compound, symmetry, functional, shear modulus G [GPa], Young's modulus of elasticity [GPa], Poisson's coefficient ν, density [g/cm³], K [GPa], A^U
YNiAs2, "P4/nmm, no. 129", r2SCAN meta-GGA, 45.3, 118, 0.30, 6.76, 99.9, 0.33